With r2SCAN+rVV10, we obtain for Mn2VS3 (Pbcm) an average volume per atom of 16.3 Å^3/atom.

Calculations on orthorhombic Hf4FeCu3 (Pmmm, No. 47) (+0.8% (001) biaxial strain) with GGA-PBEsol yield a maximum first-shell bond length around copper of 3.216 Å and an εzz (z normal to the (001) plane) of -0.766 %.

Calculations on Ac3Tc2O10 (C2/m) with r²SCAN yield a net magnetic moment μ of 0.00 μB/atom.

Calculations on monoclinic ordered VSe1.5S0.5 (Pm, No. 6) with r2SCAN+rVV10 yield a D_calc of 5.22 g/cc.

With r²SCAN, we obtain for hexagonal BaAu4In6 (P-6m2, No. 187) a plasma frequency ωp of 4.65 eV, an rms band velocity at the Fermi level of 7.40 ×10⁵ m/s, a ρ0 × λ of 18.6 ×10⁻¹⁶ Ω m², an ωp,min of 4.07 eV, a maximum plasma energy ħω_p of 5.63 eV and a figure of merit ρλ along the optimal transport axis of 13.3 ×10⁻¹⁶ Ω m².

With r²SCAN, we obtain for orthorhombic Zr4CuO2 (Cmcm, No. 63) a modulus of rigidity (G) of 81.6 GPa, an elastic modulus of 211 GPa, a Poisson's ratio ν of 0.30, a D_calc of 7.21 g/cc, a B of 172 GPa and a universal anisotropy index (5G_V/GR + KV/KR − 6) of 0.30.

With r2SCAN+D3(BJ), we obtain for tetragonal ordered BeS0.5Se0.5 (I-42d, No. 122) (remark: doubtful) a conduction-band effective mass of 0.35 m0.

With HSE06+SOC, we obtain for the Zn0.875Mg0.125O/ZnO heterojunction, strained to ZnO (0001) (remark: this method failed a lab check: barrier for holes) a valence band lineup (Zn0.875Mg0.125O measured from ZnO) of -0.0928 eV.

Calculations on orthorhombic RbTeF5 (Pnma, No. 62) with r²SCAN yield a hydrostatic pressure coefficient of the energy gap of -57.2 meV/GPa, a calculated volumetric deformation potential of the energy gap of 0.93 eV, a calculated dE_g^dir/d ln V of 0.60 eV and a B of 16.2 GPa.

Calculations on a neutral Mn vacancy in BaMn2O(PO4)2 (C2) (Mn-rich) with r2SCAN+U yield an energy of formation of 7.38 eV.

With r²SCAN, we obtain for a (211) slab of cubic Pd2NbAl (Fm-3m, No. 225) a specific surface energy of 1.88 J m⁻².

With r2SCAN+rVV10, we obtain for orthorhombic B3N3H6Cl6 (Pnma, No. 62) a B 2p orbital occupancy per atom of 1.3, a mean energy of the filled boron 2p states measured from the valence band edge of -4.35 eV, a N 2p orbital occupancy per atom of 4.1, a mean energy of the filled nitrogen 2p states measured from the valence band edge of -6.09 eV, a H 1s orbital occupancy per atom of 0.5 and a mean energy of the filled hydrogen 1s states measured from the valence band edge of -6.36 eV.